Simulation summary

R3m MoS2(0001) on P3121 Se(10-10) / r2SCAN+rVV10 with HSE06 band edges / valence offset (film less substrate) -0.175 eV / conduction offset (film less substrate) -0.339 eV
Fm-3m MgO(100) on Pnma MoO3(100) / r2SCAN+rVV10 with HSE06 band edges / valence offset (film less substrate) 1.91 eV / conduction offset (film less substrate) 5.40 eV
cubic ZrO₂(111) deposited on cubic GaN(110) / r2SCAN+rVV10 with HSE06 band edges / valence offset (film less substrate) -1.35 eV / conduction offset (film less substrate) 0.64 eV; vs experiment: the interface of GaN with ZrO2: valence band offset = 1 eV (GaN's edge is the higher, film, ZrO2 by atomic layer deposition, XPS), conduction band offset = 1.2 eV (ZrO2's edge is the higher, film, ZrO2 by atomic layer deposition, XPS)
R-3 NiTiO3(0001) on P41212 SiO2(101) / r2SCAN+rVV10 with HSE06 band edges / valence offset (film less substrate) 2.27 eV / conduction offset (film less substrate) -1.12 eV
P4mm BaTiO3(110) on Cmc21 Bi2GeO5(110) / r2SCAN+rVV10 with HSE06 band edges / valence offset (film less substrate) -0.926 eV / conduction offset (film less substrate) -1.17 eV
rock-salt MgO(100) deposited on cubic KZnF₃(100) / r2SCAN+rVV10 with HSE06 band edges / valence offset (film less substrate) 1.80 eV / conduction offset (film less substrate) 2.11 eV
monoclinic Zn₃Mo₂O₉(102̄) deposited on orthorhombic Sr₃GeO(010) / r2SCAN+rVV10 with HSE06 band edges / valence offset (film less substrate) -3.92 eV / conduction offset (film less substrate) -0.18 eV
F-43m AlAs(110) on Pnma Sb2Se3(100) / r2SCAN+rVV10 with HSE06 band edges / valence offset (film less substrate) 0.30 eV / conduction offset (film less substrate) 0.93 eV
cubic RbBr(110) deposited on hexagonal K₃P(0001), coincidence cell 2 / r2SCAN+rVV10 with HSE06 band edges / valence offset (film less substrate) -4.35 eV / conduction offset (film less substrate) 0.134 eV
cubic HfPdSn(100) deposited on cubic BaSnO₃(100) / r2SCAN+rVV10 with HSE06 band edges / valence offset (film less substrate) 2.90 eV / conduction offset (film less substrate) 0.894 eV
I4mm BaSrTi2O6(100) [perovskite (110)] on F-43m BAs(110) / r2SCAN+rVV10 with HSE06 band edges / valence offset (film less substrate) -3.18 eV / conduction offset (film less substrate) -1.63 eV
R-3m AgScO2(01-12) on P42/mnm GeO2(100) / r2SCAN+rVV10 with HSE06 band edges / valence offset (film less substrate) 2.40 eV / conduction offset (film less substrate) 2.17 eV
stannite Cu₂CdGeTe₄(001) deposited on cubic MgSe₂(100) / r2SCAN+rVV10 with HSE06 band edges / valence offset (film less substrate) 0.78 eV / conduction offset (film less substrate) -1.36 eV
cubic BaO(100) deposited on cubic InP(100) / r2SCAN+rVV10 with HSE06 band edges / valence offset (film less substrate) -1.05 eV / conduction offset (film less substrate) 0.795 eV
γ-Li₃PO₄(100) deposited on orthorhombic Ag₂GeO₃(011) / r2SCAN+rVV10 with HSE06 band edges / valence offset (film less substrate) -1.59 eV / conduction offset (film less substrate) 5.13 eV
cubic CdSe(110) deposited on rock-salt KI(110) / r2SCAN+rVV10 with HSE06 band edges / valence offset (film less substrate) 0.55 eV / conduction offset (film less substrate) -2.77 eV
Fm-3m AgBr(110) on Fddd Ag2SO4(011) / r2SCAN+rVV10 with HSE06 band edges / valence offset (film less substrate) 0.563 eV / conduction offset (film less substrate) -0.655 eV
cubic Lu₂O₃(110) deposited on cubic Dy₂O₃(110) / r2SCAN+rVV10 with HSE06 band edges (remark: 4f levels left out) / valence offset (film less substrate) 0.07 eV / conduction offset (film less substrate) 0.30 eV
cubic RbBr(100) deposited on Ruddlesden-Popper Ba₂ZrS₄(001), coincidence cell 2 / r2SCAN+rVV10 with HSE06 band edges / valence offset (film less substrate) -2.18 eV / conduction offset (film less substrate) 1.82 eV
P4mm BaTiO3(100) on Fm-3m PbS(110) / r2SCAN+rVV10 with HSE06 band edges / valence offset (film less substrate) -2.55 eV
cubic BeSe(110) deposited on trigonal La₂O₃(011̄1) / r2SCAN+rVV10 with HSE06 band edges / valence offset (film less substrate) 1.20 eV / conduction offset (film less substrate) -0.738 eV
orthorhombic CaMnO₃(010) deposited on rhombohedral NaNO₃(101̄1) / r2SCAN+rVV10 with HSE06 band edges / valence offset (film less substrate) 0.45 eV / conduction offset (film less substrate) -2.77 eV
cubic HfO₂(110) deposited on tetragonal XeIF₇(112) / r2SCAN+rVV10 with HSE06 band edges / valence offset (film less substrate) 1.24 eV / conduction offset (film less substrate) 1.98 eV
α-B₆O(101̄1) deposited on tetragonal Si₃Ge(210) [diamond structure (310)] / r2SCAN+rVV10 with HSE06 band edges / valence offset (film less substrate) -1.25 eV / conduction offset (film less substrate) 0.733 eV